{"formula": "monolayer HfS2 on W(100)", "xc": "r2SCAN+rVV10", "remark": "the sheet didn't stay whole", "unrelaxed W_sep [J/m2]": 2.49, "out-of-plane spacing between the 2D layer and the electrode [Å]": 1.94, "contact work function [eV]": 4.20, "vacuum-level shift ΔE_vac upon sheet adsorption [eV]": 0.912}
{"formula": "monolayer PtSe2 on Ta2Se", "xc": "r2SCAN+rVV10", "unrelaxed W_sep [J/m2]": 0.360, "out-of-plane spacing between the 2D layer and the electrode [Å]": 3.24, "contact work function [eV]": 3.77, "vacuum-level shift ΔE_vac upon sheet adsorption [eV]": 0.760}
{"formula": "In (101)/monolayer WSi₂N₄ junction", "xc": "r2SCAN+rVV10", "unrelaxed W_sep [J/m2]": 0.311, "out-of-plane spacing between the 2D layer and the electrode [Å]": 3.545, "contact work function [eV]": 3.934, "vacuum-level shift ΔE_vac upon sheet adsorption [eV]": -0.302}
{"formula": "monolayer ZrSe2 on Au(111)", "xc": "r2SCAN+rVV10", "unrelaxed W_sep [J/m2]": 0.643, "out-of-plane spacing between the 2D layer and the electrode [Å]": 2.752, "contact work function [eV]": 5.266, "vacuum-level shift ΔE_vac upon sheet adsorption [eV]": -0.177}
{"formula": "TiS₂/monolayer GaTe junction", "xc": "r2SCAN+rVV10", "unrelaxed W_sep [J/m2]": 0.248, "out-of-plane spacing between the 2D layer and the electrode [Å]": 3.46, "contact work function [eV]": 5.93, "vacuum-level shift ΔE_vac upon sheet adsorption [eV]": -0.669}